Computed values

LaAgIn6 [Cmmm] was studied in r2SCAN meta-GGA, where its indium 5s occupation number per atom equals 1.2, its In 5s-band center vs. E_F (occupied states) equals -5.05 eV, its indium 5p occupation number per atom equals 1.8 and its In 5p-band center vs. E_F (occupied states) equals -2.98 eV.
Zr4GaSi [I422] was studied in MACE-MPA-0 (machine-learned potential), where its lowest optical phonon frequency at Γ (imaginary shown as negative) equals 89.71 1/cm.